Task: estimate the DFT-PBEsol result for Ti4AgC2Sb [P-6m2].
Answer: volume of the conventional unit cell (8 atoms) 113.3 Å³